PET-OMat-S (machine-learned potential) run on tantalum selenide Ta3Se (Pm-3n) finished: unit cell volume (Z = 2) = 141.1 Å³